r2SCAN+SOC run on FeSi-type osmium monosilicide (#198), electron carriers (remark: The undoped crystal's own electrons and holes change the coefficient by 10 μV/K or more up to 10¹⁸ per cm³ at 300 K, up to 10²⁰ at 600 K and up to 10²¹ at 900 K, and the second set's often at heavier doping and lower temperature too. Those values, of which some even have their sign reversed, hang on the gap, and on giving electrons and holes the same relaxation time. HSE06 gives these bands a gap of 0.77 eV) finished: S (900 K, doping 1e+18 cm⁻³) = 39 uV/K, S (900 K, doping 1e+19 cm⁻³) = 28 uV/K, S (900 K, doping 1e+20 cm⁻³) = -75 uV/K, S (900 K, doping 1e+21 cm⁻³) = -217 uV/K
DFT-r2SCAN run on ScPt2Zn2Ga2 (#166) finished: imaginary part of the interband dielectric function at 0.5 eV = 57, imaginary part of the interband dielectric function at 0.75 eV = 41, imaginary part of the interband dielectric function at 1 eV = 29, imaginary part of the interband dielectric function at 1.25 eV = 20, imaginary part of the interband dielectric function at 1.5 eV = 15, imaginary part of the interband dielectric function at 2 eV = 16
r2SCAN+rVV10 run on C18H34B2FeN2 (#2) finished: volume per atom = 8.1 Å^3/atom
r2SCAN with HSE06 band edges run on Sm2CoScO6 (#14), Co_{Sc} (remark: 4f levels left out) finished: (1−/0) level relative to the valence band maximum = 2.04 eV, (1−/0) level's depth below the conduction band minimum = 2.26 eV, (2−/1−) level relative to the valence band maximum = 3.60 eV, (2−/1−) level's depth below the conduction band minimum = 0.70 eV